compound, space group, method, result
C10H24Cl3CuN, No. 2, r2SCAN+rVV10, formation energy relative to the convex hull 57 meV atom⁻¹; E_coh 4.02 eV/atom; density ρ 1.54 g/cm³
Pb5CdTe6, No. 12, r2SCAN+rVV10, formation energy relative to the convex hull 27 meV atom⁻¹; E_coh 3.12 eV/atom; density ρ 8.02 g/cm³; E_form (SOC) -0.393 eV/atom
C13H9MnNO5, No. 74, r2SCAN+rVV10, formation energy relative to the convex hull 252 meV atom⁻¹; E_coh 5.32 eV/atom; density ρ 1.61 g/cm³
Rb2RhCl4F2, No. 12, r2SCAN+rVV10, formation energy relative to the convex hull 34 meV atom⁻¹; E_coh 3.43 eV/atom; density ρ 3.49 g/cm³
Ca2Co3O8, P-1, r2SCAN+U, formation energy relative to the convex hull 40 meV atom⁻¹; density ρ 4.43 g/cm³
Ba2CuScO4, No. 123, r2SCAN, formation energy relative to the convex hull 0.0 meV atom⁻¹; E_coh 5.72 eV/atom; density ρ 5.47 g/cm³
Tl2TcI4Br2, C2/m, r2SCAN+rVV10, formation energy relative to the convex hull 0.0 meV atom⁻¹; E_coh 2.82 eV/atom; density ρ 6.32 g/cm³; E_form (SOC) -0.537 eV/atom
KTlHfCl6, P-31c, r2SCAN+rVV10, formation energy relative to the convex hull 62 meV atom⁻¹; E_coh 4.00 eV/atom; density ρ 3.73 g/cm³; E_form (SOC) -1.996 eV/atom